At the DFT (r2SCAN) level, LiPuOSe in P4/nmm shows an electrons per atom (filled shells, Se 4p) of 5.0 and a band centre from the valence band top (filled shells, Se 4p) of -3.43 eV.
According to DFT (PBEsol), Mg₃Cd₂Se₅ in I-4m2 has a volume of 26.9 Å³ per atom.